1. CdMg3Te4 in P-4m2, No. 115: PBEsol+SOC cell volume V (8 atoms) 268.7 Å³
2. Ni3Si4 in C2/m, No. 12: DFT-r2SCAN cell volume V 174.9 Å³, number of atoms in the cell 14
3. CaHTeI in Pmn2_1, No. 31: r2SCAN+rVV10 cell volume V (Z = 2) 255.3 Å³
4. SrRh2Ge2 in I4/mmm: DFT-r2SCAN cell volume V (Z = 2) 190.8 Å³
5. Ga2Al2P2AsSb in Cm, No. 8: CHGNet 0.3.0+D3(BJ) (machine-learned potential) cell volume V 357.8 Å³, number of atoms in the cell 16
6. Hf2SnCaO6 in P4/mmm, No. 123: DFT-PBEsol cell volume V (10 atoms) 135.6 Å³
7. Nb2S in P4/nmm, No. 129: HSE06+D3(BJ) cell volume V 94.88 Å³, number of atoms in the cell 6, volume per atom 15.81 Å³
8. La2OSeF2 in P6_3/m, No. 176: DFT-r2SCAN cell volume V 686.2 Å³, number of formula units Z 6, volume per atom 19.06 Å³
9. HfZrCSb in P63mc: PET-OMat-S (machine-learned potential) cell volume V (8 atoms) 142.2 Å³, volume per atom 17.77 Å³
10. GaHf2C in R-3m, No. 166: DFT-r2SCAN cell volume V (hexagonal axes) 193.4 Å³, number of atoms in the cell 12, volume per atom 16.12 Å³
11. layered perovskite strontium orthotitanate: BLYP cell volume V 200.1 Å³, number of formula units Z 2
12. ZnMgO2 in P3m1, No. 156: PET-MAD-S 1.6 (machine-learned potential) cell volume V 47.15 Å³, number of formula units Z 1
13. TaNb2AsSb2 in Imm2: r2SCAN0 cell volume V 470.4 Å³, number of atoms in the cell 24, volume per atom 19.60 Å³
14. GaPt3La3 in C2/m, No. 12: DFT-r2SCAN cell volume V (Z = 4) 674.8 Å³
15. GaCdPS in R3m, No. 160: r2SCANh cell volume V (hexagonal axes) 268.7 Å³, number of atoms in the cell 12, volume per atom 22.39 Å³
16. InBS3 in R-3, No. 148: r2SCAN+rVV10 cell volume V (hexagonal axes) 596.4 Å³, number of atoms in the cell 30